InIr4Te8 (F-43m) by r²SCAN+rVV10 → volume of the unit cell 1451 Å³, number of atoms in the cell 52
Mg$_4$KAs$_3$ (P4/mmm) by optPBE-vdW → volume of the unit cell 206.7 Å³, number of atoms in the cell 8, volume per atom 25.84 Å³
SnHgCu$_2$Te$_4$ (I$\bar{4}$) by r²SCAN+rVV10 → volume of the unit cell 475.2 Å³, number of formula units Z 2
HfSiGe$_2$O$_8$ (Cmm2) by PET-MAD-S 1.6 (machine-learned potential) → volume of the unit cell (24 atoms) 233.2 Å³, volume per atom 9.716 Å³
ZnB4In (Pmmm) by PBEsol → volume of the unit cell 60.17 Å³, number of formula units Z 1
rutile-type tantalum dioxide by SevenNet-0 (machine-learned potential) → volume of the unit cell (Z = 2) 71.85 Å³
NaZnSiO3(OH) (P212121) by r2SCAN → volume of the unit cell (Z = 4) 368.0 Å³, volume per atom 11.50 Å³
Hg$_2$YLu (Fm$\bar{3}$m) by PBE → volume of the unit cell 402.6 Å³, number of formula units Z 4
Co$_5$Ba$_2$P$_4$ (C2/m) by r2SCAN → volume of the unit cell 365.9 Å³, number of atoms in the cell 22, volume per atom 16.63 Å³
C$_{14}$H$_8$F$_6$N$_2$ (P2$_1$/c) by r²SCAN+rVV10 → volume of the unit cell 605.4 Å³, number of formula units Z 2
Fe3Si (Pm-3m) by PBEsol → volume of the unit cell 43.78 Å³, number of atoms in the cell 4
RhNiCs$_2$S$_4$ (P2/c) by SevenNet-l3i5 (machine-learned potential) → volume of the unit cell (16 atoms) 362.6 Å³, volume per atom 22.66 Å³
BAlN$_2$ (Pca2$_1$) by PBEsol → volume of the unit cell 125.2 Å³, number of atoms in the cell 16
Zn$_2$MgSe$_3$ (P31m) by PBEsol → volume of the unit cell 283.2 Å³, number of atoms in the cell 12
BiCu3S3 (P212121) by PBE0 → volume of the unit cell (28 atoms) 557.5 Å³
PdTa$_6$Te (P2$_1$/m) by r2SCAN → volume of the unit cell 303.4 Å³, number of formula units Z 2, volume per atom 18.96 Å³
GaSb (gallium antimonide) by PBE → volume of the unit cell 244.3 Å³, number of atoms in the cell 8
HgLi$_2$SiS$_2$Se$_2$ (Fmm2) by r²SCAN+SOC → volume of the unit cell 711.0 Å³, number of formula units Z 4
PtZrLuLi (F$\bar{4}$3m) by r2SCAN → volume of the unit cell 308.3 Å³, number of formula units Z 4
NbNa$_3$Se$_4$ (C2) by r²SCAN+rVV10 → volume of the unit cell (Z = 4) 774.7 Å³
CuZr$_2$Ge$_4$ (Cmcm) by r2SCAN → volume of the unit cell 482.3 Å³, number of atoms in the cell 28, volume per atom 17.22 Å³
Ga$_2$Cu$_4$TiMg (P4/mmm) by r2SCAN → volume of the unit cell (8 atoms) 107.9 Å³
In$_{24}$PdAs$_7$Se$_{48}$ (P1) by r²SCAN+rVV10 → volume of the unit cell 2174 Å³, number of atoms in the cell 80, volume per atom 27.17 Å³
Be$_2$CoFe (P4/mmm) by r2SCAN → volume of the unit cell (4 atoms) 36.08 Å³, volume per atom 9.020 Å³